Computed values

crystal  space group  method  rms displacement along one axis at 298 K (Sr) [Å]  rms displacement along one axis at 298 K (Fe) [Å]  rms displacement along one axis at 298 K (O) [Å]
Fe2 O5 Sr2  Ima2  r2SCAN+U  0.084  0.081  0.089